DFT results

HSEsol predicts that the lead manganese fluoride PbMnF6 (R-3) has a computed bandgap energy of 4.04 eV.
r2SCAN+rVV10 gives the indium telluride In3Te (P4/mmm) a density of states at the Fermi level with spin-orbit coupling of 0.32 per eV per atom.
AM05 predicts that the nickel aluminum germanide NiAlGe (F-43m) has a lowest q = 0 optical phonon frequency ν_opt (minus sign if imaginary) of 213.5 1/cm.
r2SCAN+U gives the nickel hafnium fluoride NiHfF6 (Fm-3m) a VB1–VB2 splitting in the spin channel of the VBM of 0.00 eV.
r2SCAN+rVV10 gives CsScP2Se3S4 (C2) an E_hull of 2 meV atom⁻¹, a crystal binding energy relative to isolated atoms of 3.88 eV per atom and a density ρ of 3.32 g/cm3.
HSE06+SOC gives electron carriers in ZnSiSb2 (I-42d) a Seebeck coefficient α for a doping density of 1e+18/cm³ at 300 K of -511 μV/K, a Seebeck coefficient α for a doping density of 1e+19/cm³ at 300 K of -320 μV/K, a Seebeck coefficient α for a doping density of 1e+20/cm³ at 300 K of -153 μV/K and a Seebeck coefficient α for a doping density of 1e+21/cm³ at 300 K of -49 μV/K.
DFT (r2SCAN) predicts that the (131) surface of Nb10C7 (C2/m) has a surface energy per unit area of 2.43 J m⁻².
r2SCAN+rVV10 predicts that the cadmium bismuth antimonide CdBiSb (P-1) has a 4d orbital population per Cd atom (occupied states) of 10, a barycentre of the filled part of the Cd 4d band referenced to the Fermi energy of -9.17 eV, a 6s orbital population per Bi atom (occupied states) of 1.9, a barycentre of the filled part of the Bi 6s band referenced to the Fermi energy of -10.97 eV, a 6p orbital population per Bi atom (occupied states) of 3.3 and a barycentre of the filled part of the Bi 6p band referenced to the Fermi energy of -2.79 eV.
r2SCAN+rVV10 gives TiBrCl3 (Pmn21) an E_hull of 13 meV atom⁻¹, a crystal binding energy relative to isolated atoms of 3.81 eV per atom and a density ρ of 2.57 g/cm3.
DFT (r2SCAN) predicts that barium metaplumbate (Imma) has a 11 component of the elastic stiffness tensor in Voigt notation of 205 GPa, a 12 component of the elastic stiffness tensor in Voigt notation of 65.5 GPa, a 13 component of the elastic stiffness tensor in Voigt notation of 78.4 GPa, a 22 component of the elastic stiffness tensor in Voigt notation of 197 GPa, a 23 component of the elastic stiffness tensor in Voigt notation of 79.5 GPa and a 33 component of the elastic stiffness tensor in Voigt notation of 208 GPa.
DFT (r2SCAN) gives the Sc-Hf-Zn compound ScHfZn (I4mm) a 3d orbital population per Sc atom (occupied states) of 2.0, a barycentre of the filled part of the Sc 3d band referenced to the Fermi energy of -1.07 eV, a 5d orbital population per Hf atom (occupied states) of 3.4, a barycentre of the filled part of the Hf 5d band referenced to the Fermi energy of -1.28 eV, a 3d orbital population per Zn atom (occupied states) of 9.9 and a barycentre of the filled part of the Zn 3d band referenced to the Fermi energy of -7.18 eV.
r2SCAN with HSE06 band edges predicts that Mg on Na's site in KNaLaNbO5 (P4/nmm) (in the growth that favours it most) (remark: further charges may be stable) has a formation energy in the +1 charge state with the Fermi level at the valence band maximum of -3.40 eV and a formation energy in the 0 charge state with the Fermi level at the valence band maximum of 0.62 eV.
DFT (r2SCAN) gives CrCoP2 (Pmc21) a product of resistivity and electron mean free path along the least favourable axis of 50.8 ×10⁻¹⁶ Ω m².
DFT (r2SCAN) gives the hafnium carbide Hf2C (R-3m) a shear modulus of 56.5 GPa, a Young's modulus of 150 GPa, a Poisson's ratio σ of 0.32, a density ρ of 12.5 g/cm3, a bulk modulus of 141 GPa and a universal anisotropy index (5G_V/G_R + K_V/K_R − 6) of 5.7.
DFT (r2SCAN) gives GdSb2O4I (P21/c) a bulk modulus K of 46 GPa.
WC gives wurtzite zinc selenide a computed bandgap energy of 1.18 eV. Experiment gives ZnSe (P63mc) a band gap of 2.8 eV (wurtzite, 0 K, direct).
hybrid DFT (HSE06) gives F_Te in cadmium beryllium telluride Cd3BeTe4 (I-42m) a (−1/+1) defect level above the top of the valence band of 1.25 eV and a (−1/+1) defect level below the bottom of the conduction band of 0.82 eV.
DFT (r2SCAN) gives the Zr-Ti-Zn-In compound ZrTiZnIn (P4mm) a Curie point of 162 K, a mean-field ordering temperature of 288 K, a Θ_CW of 288 K and an energy width of the spin-wave spectrum of 303 meV.
HISS gives ordered MnIn0.5Ga0.5 (P4/mmm) (remark: without LO-TO splitting) a highest-frequency Γ mode without LO–TO splitting of 185 1/cm.
DFT (r2SCAN) gives Dy2CoGe2 (C2/m) (remark: metallic, and in good metals electrons carry most of the heat) a B/G ratio of 1.59, a longitudinal wave velocity of 4.45 km s⁻¹, a speed of sound (transverse waves) of 2.60 km s⁻¹, a mean sound speed of 2.89 km s⁻¹, a Debye temperature (Θ_D) of 319 K and a κ_min of 0.74 W/(m K).
DFT (r2SCAN) gives the Mn-Ga compound Mn5Ga6 (C2/m) a ΔH_f of -0.18 eV per atom.
r2SCAN+SOC predicts that CuNiMnSe3 (P21/m) has a magnetocrystalline anisotropy energy per unit volume of 0.37 MJ/m³, a magnetocrystalline anisotropy (MCA) of 0.13 meV per magnetic atom, an anisotropy field of 3.7 T, a magnetic hardness parameter κ of 2.75, an upper bound on (BH)_max of 12 kJ/m³ and a spin-only magnetisation of 0.25 T.
DFT-LDA gives hexagonal hafnium diboride (uniaxial strain ε = +3% along [1-100]) a computed bandgap energy of 0.00 eV. Measurements on unstrained HfB2 (P6/mmm) find a band gap of 0 eV (a metal, no gap).
r2SCAN+rVV10 predicts that P42/nmc HfO2(100) on R3m BaTiO3(11-20) has a separation work of 1.72 J m⁻², a shortest interatomic distance across the interface of 1.97 Å and an interface dipole potential step ΔV of 0.31 eV.
r2SCAN+rVV10 shifted to the HSE06 gap gives the potassium strontium neptunium sulfide K2SrNpS4 (P2/m) a n (λ = 589 nm, E at 37° to c) of 2.04, a refractive index for 589 nm light polarised at an angle of 19° to the a-axis of 2.25 and a n_b(589 nm) of 2.25.
DFT (r2SCAN) gives the calcium aluminum silicide CaAlSi2 (P-3m1) a 11 component of the elastic stiffness tensor in Voigt notation of 142 GPa, a 12 component of the elastic stiffness tensor in Voigt notation of 52.0 GPa, a 13 component of the elastic stiffness tensor in Voigt notation of 32.8 GPa, a 33 component of the elastic stiffness tensor in Voigt notation of 81.0 GPa, a 44 component of the elastic stiffness tensor in Voigt notation of 41.3 GPa and a 14 component of the elastic stiffness tensor in Voigt notation of 13.3 GPa.
hybrid DFT (HSE06) gives Nd2MgZnSb2O2 (P-4m2) an average volume per atom of 21.4 Å³/atom.
DFT (r2SCAN) predicts that the Ca-Mg-Pd compound CaMgPd2 (P4/mmm) has a reflectance at 450 nm of 51 %, a reflectance at 550 nm of 63 %, a reflectance at 633 nm of 70 % and a reflectance at 650 nm of 71 %.
r2SCAN+rVV10 gives C6H6Br3N (P21/m) an average Bader volume per C atom of 10.2 Å³, an average Bader volume per H atom of 4.8 Å³, an average Bader volume per N atom of 12.4 Å³ and an average Bader volume per Br atom of 38.3 Å³.
hybrid DFT (HSE06) gives AgInC4N4 (P-43m) a computed bandgap energy of 5.74 eV.
r2SCAN+rVV10 with HSE06 band edges predicts that monolayer WTeSe stacked on monolayer BiOBr has an E_c(WTeSe) - E_c(BiOBr) of 0.931 eV.
DFT (PBEsol) gives the barium manganese tungsten oxide BaMnWO6 (P312) a C33 of 115.8 GPa, a C44 of 33.93 GPa, a largest local spin magnetic moment μ_spin of 2.522 μ_B, a Poisson's ratio from the Hill-averaged bulk and shear moduli of 0.323, a speed of sound (longitudinal, polycrystalline) of 5.047 km s⁻¹ and a polycrystalline shear wave velocity of 2.581 km s⁻¹.